First-principles data

Crystal & Space group & Theory & Isochoric heat capacity (50 K) [J/(mol K)] & Isochoric heat capacity (100 K) [J/(mol K)] & Isochoric heat capacity (200 K) [J/(mol K)] & Isochoric heat capacity (298 K) [J/(mol K)] & Isochoric heat capacity (600 K) [J/(mol K)] & Isochoric heat capacity (1000 K) [J/(mol K)] \\
\hline
demicheleite-(Br) (BiSBr) & Pnma & r2SCAN+rVV10 & 34.5 & 53.7 & 67.5 & 71.1 & 73.8 & 74.4 \\
Li$_{8}$N$_{2}$Se & I4$_{1}$md & r2SCAN meta-GGA & 25 & 74 & 160 & 207 & 254 & 266 \\
LiScS$_{2}$ & R-3m & r2SCAN meta-GGA & 12.4 & 46.0 & 79.6 & 90.0 & 97.2 & 98.8 \\
orthorhombic perovskite KCdF$_{3}$ & - & r2SCAN meta-GGA & 37.5 & 74.5 & 104.5 & 114.0 & 122.0 & 123.5 \\
RbCr3S5 & C2/m & r2SCAN meta-GGA & 37.8 & 102.6 & 175.5 & 199.8 & 217.8 & 222.3 \\
ZrTi$_{3}$N$_{4}$ & Cmmm & r2SCAN meta-GGA & 11.2 & 51.2 & 116.0 & 151.2 & 184.8 & 194.4 \\
RuAsTe & P21/c & r2SCAN meta-GGA & 14.7 & 42.3 & 63.6 & 69.3 & 73.5 & 74.4 \\
SrAgF$_{4}$ & I4/mcm & r2SCAN meta-GGA & 34.8 & 77.4 & 118.8 & 133.8 & 145.2 & 148.2 \\